Q: What does r2SCAN give for Ti₂NbZn (space group No. 139) (remark: metallic, and in good metals electrons carry most of the heat)?
A: The bulk/shear modulus ratio is 2.42, the longitudinal acoustic velocity is 5.50 km s⁻¹, the S-wave velocity VS is 2.83 km s⁻¹, the mean acoustic wave velocity is 3.17 km s⁻¹, the θD is 372 K and the minimum lattice contribution to the thermal conductivity is 0.96 W/mK.

Q: What does r2SCAN give for CaLa₂Zn₆ (space group No. 191) (remark: metallic, and in good metals electrons carry most of the heat)?
A: The bulk/shear modulus ratio is 2.22, the longitudinal acoustic velocity is 3.83 km s⁻¹, the S-wave velocity VS is 2.03 km s⁻¹, the mean acoustic wave velocity is 2.27 km s⁻¹, the θD is 240 K and the minimum lattice contribution to the thermal conductivity is 0.55 W/mK.

Task: estimate the r2SCAN result for NiPdZn₅ (space group No. 123) (remark: metallic, and in good metals electrons carry most of the heat).
Answer: bulk/shear modulus ratio 4.78, longitudinal acoustic velocity 4.32 km s⁻¹, S-wave velocity VS 1.75 km s⁻¹, mean acoustic wave velocity 1.98 km s⁻¹, θD 243 K and minimum lattice contribution to the thermal conductivity 0.74 W/mK

Q: What does r2SCAN give for RuP₂O₇ (space group No. 2)?
A: The bulk/shear modulus ratio is 1.67, the longitudinal acoustic velocity is 5.85 km s⁻¹, the S-wave velocity VS is 3.38 km s⁻¹, the mean acoustic wave velocity is 3.75 km s⁻¹, the θD is 480 K and the minimum lattice contribution to the thermal conductivity is 1.3 W/mK.

Task: estimate the r2SCAN result for Rb3H6TeO6Cl3 (space group R-3c).
Answer: bulk/shear modulus ratio 2.35, longitudinal acoustic velocity 3.11 km s⁻¹, S-wave velocity VS 1.62 km s⁻¹, mean acoustic wave velocity 1.81 km s⁻¹, θD 210 K and minimum lattice contribution to the thermal conductivity 0.53 W/mK

Q: What does r2SCAN give for HfNi₇ (space group No. 225) (remark: metallic, and in good metals electrons carry most of the heat)?
A: The bulk/shear modulus ratio is 2.29, the longitudinal acoustic velocity is 5.46 km s⁻¹, the S-wave velocity VS is 2.87 km s⁻¹, the mean acoustic wave velocity is 3.21 km s⁻¹, the θD is 422 K and the minimum lattice contribution to the thermal conductivity is 1.2 W/mK.

Q: What does r2SCAN give for Ca2ZnSi2O7 (space group P-421m)?
A: The bulk/shear modulus ratio is 2.52, the longitudinal acoustic velocity is 6.69 km s⁻¹, the S-wave velocity VS is 3.41 km s⁻¹, the mean acoustic wave velocity is 3.82 km s⁻¹, the θD is 487 K and the minimum lattice contribution to the thermal conductivity is 1.4 W/mK.

Task: estimate the r2SCAN result for BeSnN₂ (space group No. 33).
Answer: bulk/shear modulus ratio 1.63, longitudinal acoustic velocity 7.21 km s⁻¹, S-wave velocity VS 4.19 km s⁻¹, mean acoustic wave velocity 4.65 km s⁻¹, θD 623 K and minimum lattice contribution to the thermal conductivity 1.8 W/mK

Q: What does r2SCAN give for Zr₄Pt₂N (space group No. 227) (remark: metallic, and in good metals electrons carry most of the heat)?
A: The bulk/shear modulus ratio is 2.35, the longitudinal acoustic velocity is 5.24 km s⁻¹, the S-wave velocity VS is 2.73 km s⁻¹, the mean acoustic wave velocity is 3.05 km s⁻¹, the θD is 350 K and the minimum lattice contribution to the thermal conductivity is 0.88 W/mK.

Task: estimate the r2SCAN result for Sc₄InSiN₂ (space group No. 187) (remark: metallic, and in good metals electrons carry most of the heat).
Answer: bulk/shear modulus ratio 1.44, longitudinal acoustic velocity 7.14 km s⁻¹, S-wave velocity VS 4.29 km s⁻¹, mean acoustic wave velocity 4.75 km s⁻¹, θD 560 K and minimum lattice contribution to the thermal conductivity 1.4 W/mK

Q: What does r2SCAN give for YScAgAu (space group F-43m) (remark: metallic, and in good metals electrons carry most of the heat)?
A: The bulk/shear modulus ratio is 3.64, the longitudinal acoustic velocity is 3.84 km s⁻¹, the S-wave velocity VS is 1.72 km s⁻¹, the mean acoustic wave velocity is 1.94 km s⁻¹, the θD is 208 K and the minimum lattice contribution to the thermal conductivity is 0.52 W/mK.

Task: estimate the r2SCAN result for CaYIr2Ga (space group Imm2) (remark: metallic, and in good metals electrons carry most of the heat).
Answer: bulk/shear modulus ratio 2.62, longitudinal acoustic velocity 4.28 km s⁻¹, S-wave velocity VS 2.15 km s⁻¹, mean acoustic wave velocity 2.41 km s⁻¹, θD 264 K and minimum lattice contribution to the thermal conductivity 0.64 W/mK

Q: What does r2SCAN give for Tl2Ca3O6 (space group Pbam)?
A: The bulk/shear modulus ratio is 2.28, the longitudinal acoustic velocity is 5.16 km s⁻¹, the S-wave velocity VS is 2.71 km s⁻¹, the mean acoustic wave velocity is 3.03 km s⁻¹, the θD is 374 K and the minimum lattice contribution to the thermal conductivity is 1.0 W/mK.

Task: estimate the r2SCAN result for Ti2Pt2InBi (space group I-42d).
Answer: bulk/shear modulus ratio 2.72, longitudinal acoustic velocity 4.29 km s⁻¹, S-wave velocity VS 2.13 km s⁻¹, mean acoustic wave velocity 2.39 km s⁻¹, θD 260 K and minimum lattice contribution to the thermal conductivity 0.63 W/mK

Task: estimate the r2SCAN result for CaCuP₂O₇ (space group No. 2).
Answer: bulk/shear modulus ratio 1.69, longitudinal acoustic velocity 5.66 km s⁻¹, S-wave velocity VS 3.26 km s⁻¹, mean acoustic wave velocity 3.62 km s⁻¹, θD 476 K and minimum lattice contribution to the thermal conductivity 1.3 W/mK

Q: What does r2SCAN give for TiMnRhAl (space group I-4m2)?
A: The bulk/shear modulus ratio is 2.33, the longitudinal acoustic velocity is 5.84 km s⁻¹, the S-wave velocity VS is 3.05 km s⁻¹, the mean acoustic wave velocity is 3.42 km s⁻¹, the θD is 419 K and the minimum lattice contribution to the thermal conductivity is 1.1 W/mK.